Simulation summary

HfIrPd2 (space group P4/mmm) by DFT-r2SCAN → plasma energy ħω_p 4.49 eV, root-mean-square Fermi velocity 3.93 ×10⁵ m/s, electrical resistivity times electron MFP 11.6 ×10⁻¹⁶ Ω m², lowest Drude plasma frequency 4.15 eV, ωp,max 5.12 eV, product of resistivity and electron mean free path along the most favourable axis 8.27 ×10⁻¹⁶ Ω m²
PbLuF5 (space group C2/c) by DFT-r2SCAN → effective mass of electrons 0.78 m0
MnTi5S10 (space group P-3m1) by r²SCAN+rVV10 → electric field gradient (EFG) Vzz at manganese nuclei -2.65 ×10²¹ V/m², EFG asymmetry parameter η at the Mn site 0.00, Mn quadrupolar coupling constant CQ (absolute value) 21.1 MHz, highest ν_NQR(Mn) 6.34 MHz
AuZr2S4 (space group Fd-3m) by DFT-r2SCAN → EFG asymmetry parameter η at the S site 0.00, S quadrupolar coupling constant CQ (absolute value) 7.85 MHz, highest ν_NQR(S) 3.92 MHz
Ag2SnTe2S (space group Cmc2_1) by HSE06+SOC → undoped conductivity σ divided by scattering time τ at 300 K 0.00011 ×10¹⁸ per Ω m s, undoped conductivity σ divided by scattering time τ at 600 K 0.038 ×10¹⁸ per Ω m s, undoped conductivity σ divided by scattering time τ at 900 K 0.30 ×10¹⁸ per Ω m s
K2UTiS6 (space group Cm) by DFT-r2SCAN → effective mass of electrons 2.10 m0
HfRhAu2 (space group P4/mmm) by DFT-r2SCAN → lowest zone-center optical phonon frequency (negative if imaginary) 72.86 cm-1
(11-20)-oriented Ni5Cu surface (space group P-6m2), t_film = 3.7 Å by DFT-r2SCAN → E_surf 2.28 J/m²
Au2AgSn (space group Pm) by DFT (LDA) (remark: doubtful: it includes the strain energy of another functional's geometry) → formation energy per atom -0.06 eV/atom
TlCdInBr6, slab cut parallel to the (11-20) plane, ca. 10 Å thick by DFT-PBEsol → unit cell dimension a 7.111 Å, unit-cell parameter b 12.15 Å, mean nearest-neighbour (NN) spacing 2.678 Å, height difference Δz between the highest and lowest atoms 10.65 Å
K2NaInP2 (space group Ibam) by r²SCAN+SOC → Seebeck tensor component Saa at 900 K without doping -629 μV K⁻¹, intrinsic Sbb(900 K) -958 μV K⁻¹, intrinsic Seebeck coefficient along the c axis at 900 K -793 μV K⁻¹
Rb4CdSi2O7 (space group P-1) by r²SCAN shifted to the HSE06 gap → 589 nm refractive index for polarization 19° off the c-axis 1.60, 589 nm refractive index along an indicatrix axis inclined at 12° to a 1.61, refractive index n at 46° from [010] (λ = 589 nm) 1.66